Simulation summary

According to DFT-r2SCAN, monoclinic La2C2N4IBr [Pm, monoclinic] has an average ε∞ of 5.017 and a n∞ (orientational average) of 2.240.

At the DFT-r2SCAN level, tetragonal CrNiPd2 [P4/mmm, tetragonal] shows a DOS at EF of 0.99 per eV per atom.

At the r²SCAN + spin-orbit coupling level, tetragonal Sr3AlSbO7 [I4mm, tetragonal] shows a band gap Eg including spin-orbit coupling (r2SCAN) of 1.91 eV.

According to DFT-r2SCAN, monoclinic V8Mn2Fe [C2/m, monoclinic] has a ΔEf of -0.03 eV per atom.

At the r²SCAN + spin-orbit coupling level, p-type conduction in terlinguaite (Hg2OCl) shows a maximum PF/τ at 300 K of 14 ×10¹⁰ W/(m K² s), a maximum PF/τ at 600 K of 24 ×10¹⁰ W/(m K² s) and a maximum PF/τ at 900 K of 29 ×10¹⁰ W/(m K² s).

At the DFT-r2SCAN level, LaGa2Al [Cmcm] shows a calculated band gap of 0.00 eV.

At the r²SCAN+U level, MnP3O9 [Cc] shows a me* of 38.00 mₑ.

According to DFT-r2SCAN, tetragonal LaFeNiAs2 [I-4m2, tetragonal] has a d(log moment)/d(log volume) of 0.79 and a bulk modulus of 90.5 GPa.

At the DFT-r2SCAN level, monoclinic tin disulfide [P2_1/c, monoclinic] shows a mean bond length between the Sn site and its 4 nearest neighbours of 2.419 Å.

According to DFT-r2SCAN, the (011) face of orthorhombic Ti3ZnO [Cmcm, orthorhombic] has an electron work function of 3.76 eV.

At the r²SCAN with HSE06 band edges level, Li on Mg's site in Ca2MgWO6 [P21/c] shows a spectral width of the emission at T = 300 K (e⁻ capture, initial q = 0) of 0.75 eV.

At the DFT-r2SCAN level, tetragonal HfTi2Pd2 [I4/mmm, tetragonal] shows a B0 of 148 GPa.

At the DFT-r2SCAN level, the (10-11) face of rhombohedral La6Al7 [R-3m, rhombohedral] (5.0 Å thick) shows a surface energy of 0.98 J m-2.

At the r²SCAN+rVV10 shifted to the HSE06 gap level, tetragonal RbKGeBr4 [I4mm, tetragonal] shows an ordinary index no at 589 nm (E ⊥ c) of 2.41 and a nc(589 nm) of 2.03.

According to r²SCAN+rVV10 shifted to the HSE06 gap, MgGeF6·6H2O [P21/c] has a static refractive index n(0) of 1.38, a clamped-ion dielectric permittivity ε(∞) of 1.89, a real part of the complex refractive index at 589 nm of 1.38, a Δn(λ → ∞) of 0.022, a birefringence at 589 nm of 0.022 and an Abbe value of 100.

At the r²SCAN+rVV10 level, AuSnSe4 [C2/m] shows an Au 5d partial density of states at the Fermi level per eV per Au atom of 0.20, a Sn 5s partial density of states at the Fermi level per eV per Sn atom of 0.029, a Sn 5p partial density of states at the Fermi level per eV per Sn atom of 0.022 and a Se 4p partial density of states at the Fermi level per eV per Se atom of 0.34.

At the DFT-r2SCAN level, tetragonal Ir2PtB2 [I4/mmm, tetragonal] shows a ΔEf of -0.21 eV per atom.

According to r²SCAN+rVV10, orthorhombic KBaVS4 [Pnma, orthorhombic] has a modulus of elasticity in shear of 17 GPa and a Young's modulus E of 43 GPa.

At the DFT-r2SCAN level, SrInRhO4 [Pmn21] shows a volumetric mass density of 7.08 g/cm³, a formation energy with respect to competing phases of 15 meV per atom and a cohesive energy of 4.91 eV per atom.

According to PET-MAD-S 1.6 (machine-learned potential), cubic RhPtAgAl [F-43m, cubic] (under 10 GPa pressure) has a cell volume per atom of 14.4 Å^3/atom.

At the DFT-r2SCAN level, monoclinic Ni3Pt2Si2 [C2/m, monoclinic] shows an elastic modulus c46 of -18.4 GPa.

According to DFT-r2SCAN, Ta4Al23 [P63/mmc] (on the lattice of V4Al23) has a calculated band gap of 0.00 eV.

According to DFT-r2SCAN, monoclinic Pr(SO4)(OH) [P2_1/c, monoclinic] (at a temperature of 300 K) has a lattice thermal conductivity along the a axis within a single 100 nm grain of 2.3 W m-1 K-1, a lattice thermal conductivity along the b axis within a single 100 nm grain of 1.7 W m-1 K-1 and a lattice contribution to the thermal conductivity along c within one grain of size 100 nm of 1.8 W m-1 K-1.

At the PBEsol + spin-orbit coupling level, trigonal Sc3PtZn2 [P-3m1, trigonal] shows a TCR at 300 K of 0.35 % per K, a specific electrical resistance at 77 K of 11 μΩ cm, a lowest 8 nm nanowire resistivity among the three axes at 300 K of 64 μΩ cm, a current-weighted carrier mean free path ℓ (300 K) of 2.8 nm, a Drude scattering time τ at 300 K of 6.8 fs and a Wiedemann–Franz estimate of κe at T = 300 K of 13 W m-1 K-1.